First-principles data

[r2SCAN with HSE06 band edges] alpha-Bi2O3 [P21/c], N on O's site, site 4e at 0.28 0.2 0.21, in the growth that favours it most: formation energy in the +3 charge state with the Fermi level at the valence band maximum = 0.52 eV, formation energy in the +2 charge state with the Fermi level at the valence band maximum = 1.53 eV, formation energy in the 0 charge state with the Fermi level at the valence band maximum = 3.36 eV, formation energy in the -1 charge state with the Fermi level at the valence band maximum = 4.32 eV
[r2SCAN meta-GGA] LiCe5S8 [I-4]: heat of formation = -2.31 eV atom⁻¹
[r2SCAN shifted to the HSE06 gap] AgHfGeO5 [C2/c]: theoretical energy difference ΔE (absorption onset minus band gap) = 0.12 eV, direct absorption onset at α = 10 μm⁻¹ = 2.26 eV, direct absorption coefficient at 589 nm = 0.00 per μm, theoretical maximum power conversion efficiency of a 0.5 μm thick solar cell from direct absorption = 13.5 %
[HSE12] GeSiC [Imm2] (remark: doubtful): theoretical minimum direct band gap = 0.588 eV
[r2SCAN+rVV10 with HSE06 band edges] CdSiAs2(101)/InN(11-20) stack: VBO (CdSiAs2 relative to InN) = 1.20 eV, CBO (CdSiAs2 relative to InN) = 1.97 eV
[r2SCAN+rVV10] B2 lead monoselenide: electronic density of states at the Fermi level N(EF) = 0.31 per eV per atom
[r2SCAN with HSE06 band edges] BaNbSbO6 [P-31c], vacancy on the O sublattice, in the growth that favours it most (remark: further charges may be stable): formation energy in the +2 charge state with the Fermi level at the valence band maximum = -3.85 eV, formation energy in the +1 charge state with the Fermi level at the valence band maximum = -1.13 eV, formation energy in the 0 charge state with the Fermi level at the valence band maximum = 0.97 eV
[HSE06 hybrid DFT] Ge4TeSe3 [R3m], Se 3d5/2 XPS peak: electron binding energy with the valence band edge Ev taken as zero = 53.62 eV
[r2SCAN with HSE06 band edges] ν-samarium orthoborate, N-for-O substitution, site 2i at 0.38 0.83 0.8 (remark: 4f levels left out): E(+1/0) - E_VBM = 0.98 eV, donor ionization energy (+1/0) = 5.99 eV, acceptor ionization energy (0/-1) = 2.41 eV, E_CBM - E(0/-1) = 4.56 eV
[r2SCAN meta-GGA] Sr2Pt4InAl3 [P-4m2]: ε2 at 3 eV excluding the intraband (Drude) term = 5.3, ε2 at 5 eV excluding the intraband (Drude) term = 4.8
[a thermal average over PBEsol's bands (fitted to HSE06's, with spin-orbit coupling)] γ-copper monobromide [F-43m]: hole conductivity effective mass (HSE06 bands) = 1.151 m_0
[r2SCAN meta-GGA] Zr3SnC [Cmcm]: CIELAB lightness L* = 72, CIELAB a* = 3, CIELAB b* (+ yellow, − blue) = -2, chroma C* = 4
[GGA-PBEsol] KScBi2O6 [R3]: density = 6.666 g/cm³, mean distance to the closest neighbouring atom = 2.177 angstrom, a-axis length = 5.709 angstrom, lattice constant c = 15.83 angstrom, K-site bond length averaged over the 6 nearest neighbours = 2.717 angstrom
[r2SCAN meta-GGA] strontium zirconium selenide [Pnma]: atomic volume = 26.2 Å^3/atom
[r2SCAN+U] MnGe2O6 [P42/mnm]: net spin moment = 0.33 μ_B/atom
[r2SCAN meta-GGA] GaSi3C3N [Pm]: elastic modulus c46 = -0.9 GPa
[PBEsol with spin–orbit coupling] rock-salt ScSb [Fm-3m]: ωp = 3.0 eV, Fermi-surface rms of the electron group velocity = 0.67 ×10⁶ m/s, logarithmic moment ωln of the Eliashberg function = 17 meV, root-mean-square phonon energy ħω_2 weighted by electron–phonon coupling = 22 meV, λ⟨ω²⟩ = 56 meV², phonon energy ħω where cumulative λ(ω) reaches λ/2 = 26 meV
[r2SCAN+rVV10 with HSE06 band edges] cubic ZnS(110)/Y2MoO6(100) stack: VBO (ZnS relative to Y2MoO6) = 1.01 eV, CBO (ZnS relative to Y2MoO6) = 1.08 eV
[r2SCAN meta-GGA] Mg3Zn3As4 [Cm]: elastic modulus c46 = 8.3 GPa
[r2SCAN meta-GGA] La2Rh3IrGe4 [P-4m2]: intraband plasma frequency = 4.04 eV, √⟨v_F²⟩ = 4.48 ×10⁵ m/s, product of electrical resistivity ρ and carrier mean free path λ = 14.4 ×10⁻¹⁶ Ω m², plasma frequency along the direction where it is lowest = 2.41 eV, ħω_p (max) = 4.64 eV, resistivity–mean free path product along the best axis = 11.1 ×10⁻¹⁶ Ω m²
[r2SCAN meta-GGA] YPdAg2 [Cmcm]: electronic density of states at the Fermi level N(EF) = 0.38 per eV per atom
[r2SCAN meta-GGA] NaCoGe2O6 [P-31m]: heat of formation = -1.76 eV atom⁻¹
[r2SCAN+rVV10] hafnium(IV) selenite [R3]: mean atoms-in-molecules (AIM) basin volume for Hf = 10.2 Å^3, mean atoms-in-molecules (AIM) basin volume for Se = 15.7 Å^3, mean atoms-in-molecules (AIM) basin volume for O = 15.6 Å^3
[r2SCAN meta-GGA] Mg2InPN4 [Pmn21], at 300 K: lattice thermal conductivity κL = 31 W/(m·K), lattice thermal conductivity without isotope scattering = 31 W/(m·K), lattice thermal conductivity including grain-boundary scattering (100 nm grains) = 9.7 W/(m·K), lattice thermal diffusivity (D_lat) = 13 mm²/s, isochoric volumetric heat capacity = 2.31 MJ/(m³ K), heat-capacity-weighted anharmonic linewidth (% of frequency) = 0.58